DFT results

* I<sub>4</sub>Tl<sub>2</sub>Zn in P2<sub>1</sub>: r²SCAN and r²SCAN+rVV10 largest electro-optic tensor element r<sub>ij</sub> 8.21 pm/V, maximum n³r 87.4 pm/V, maximum electro-optic figure of merit n³r/ε (ε along the field) 6.80 pm/V
* IO<sub>6</sub>PbRb in P6<sub>3</sub>22: r²SCAN largest electro-optic tensor element r<sub>ij</sub> 0.74 pm/V, maximum n³r 3.79 pm/V, maximum electro-optic figure of merit n³r/ε (ε along the field) 0.39 pm/V
* Bi<sub>2</sub>CaHfO<sub>6</sub> in R3: r²SCAN largest electro-optic tensor element r<sub>ij</sub> 20.1 pm/V, maximum n³r 226 pm/V, maximum electro-optic figure of merit n³r/ε (ε along the field) 7.63 pm/V